First-principles data

Calculations on Ca₃Cu₂Zn₃ [Cmcm, no. 63] with DFT-r2SCAN yield a color coordinate L* of 87, a CIELAB red-green coordinate a* of -2, a CIELAB b* (+ yellow, − blue) of 4 and a C*ab of 5. Calculations on TeSe4 [Cc] with r2SCAN+SOC (remark: The undoped crystal's own electrons and holes change the coefficient by 10 μV/K or more up to 10¹⁸ per cm³ at 600 K and up to 10¹⁹ at 900 K, and the second set's often at heavier doping and lower temperature too. Those values hang on the gap, and on giving electrons and holes the same relaxation time. r2SCAN usually makes a gap too narrow. HSE06 gives these bands a gap of 1.09 eV) yield an intrinsic S at 600 K of 213 uV/K and an intrinsic S at 900 K of 168 uV/K. With DFT-r2SCAN, we obtain for PtScF₇ [P2₁/c, no. 14] a theoretical minimum vertical gap between the valence and conduction bands of 2.75 eV and a theoretical band gap with SOC of 2.58 eV. With SOGGA, we obtain for lead cobalt tungstate (Pb₂CoWO₆) [C2/m, no. 12] (remark: not the ground state) a maximum local spin moment of 2.597 μ_B. Calculations on NaSc2PS2 [R-3m] with r2SCAN+rVV10 yield a K0 of 68 GPa. With r2SCAN+rVV10 with HSE06 band edges, we obtain for the Hᵢ defect in InAl₂As₃ [Cc, no. 9] an E(+1/-1) - E_VBM of 0.93 eV and an E_CBM - E(+1/-1) of 1.11 eV. Calculations on Mn₂Fe₅Al [I4/mmm, no. 139] with DFT-r2SCAN (remark: metallic, and in good metals electrons carry most of the heat) yield a Pugh's ratio B/G of 2.44, a longitudinal sound velocity of 5.65 km/s, a shear wave velocity of 2.91 km/s, a vm of 3.26 km/s, a Debye temperature of 419 K and a theoretical minimum κL of 1.2 W/m-K. With DFT-r2SCAN, we obtain for CrMn₄Rh₁₀Ga₅ [R3̄m, no. 166] a net spin moment of 0.00 μB/atom. Calculations on Sm2MgPdO6 [P21/c] with DFT-r2SCAN (remark: 4f levels left out) yield a theoretical band-gap energy of 2.09 eV. Calculations on Cs₂HgSnTe₄ [I4̄2m, no. 121] with DD-r2SCANH with spin-orbit coupling yield a DD-r2SCANH minimum direct gap minus fundamental gap of 0.69 eV. With PBEsol+SOC, we obtain for HfZr2N3 [P-3m1] a λe-ph of 0.67, a percentage of the electron-phonon coupling constant λ from the three lowest branches of 19 %, a superconducting critical temperature Tc of 7.5 K, a Tc (anisotropic) of 8.0 K, a critical temperature Tc estimated with McMillan's equation of 8.5 K and a critical temperature Tc estimated with the Allen–Dynes equation of 8.8 K. Calculations on Ti₂FeRh [Fm3̄m, no. 225] with DFT-r2SCAN yield a Ti 3d projected DOS at the Fermi level (states/eV per Ti atom) of 0.61, a Fe 3d projected DOS at the Fermi level (states/eV per Fe atom) of 0.40 and a Rh 4d projected DOS at the Fermi level (states/eV per Rh atom) of 0.25. Calculations on an AlAs/Al₀.₇₅Ga₀.₂₅P₀.₆₈₇₅Sb₀.₃₁₂₅ heterostructure on GaAs(001) with HSE06+SOC yield a conduction band offset of Al₀.₇₅Ga₀.₂₅P₀.₆₈₇₅Sb₀.₃₁₂₅ with respect to AlAs of -0.0115 eV, a valence band offset of AlAs with respect to Al₀.₇₅Ga₀.₂₅P₀.₆₈₇₅Sb₀.₃₁₂₅ of -0.472 eV, a theoretical energy gap of AlAs of 1.97 eV and a theoretical energy gap of Al₀.₇₅Ga₀.₂₅P₀.₆₈₇₅Sb₀.₃₁₂₅ of 1.49 eV. Calculations on Zn on Be's site in ZnBe3Se4 [P-43m] (in the growth that favours it most) with r2SCAN with HSE06 band edges yield a ΔEf(q = 0) with the Fermi energy at the VBM of 0.08 eV and a ΔEf(q = -2) with the Fermi energy at the VBM of 8.05 eV. With DFT (LDA), we obtain for cubic perovskite barium zirconium oxide (remark: doubtful) a mh* (harmonic average over directions) of 1.179 mₑ. Calculations on SrEuI₂F₂ [P4mm, no. 99] with r2SCAN+rVV10 yield an E above hull of 0.0 meV atom⁻¹, a crystal binding energy relative to isolated atoms of 4.63 eV/atom, a ρ of 5.64 g/cc and a formation energy per atom including spin-orbit coupling of -3.110 eV/atom.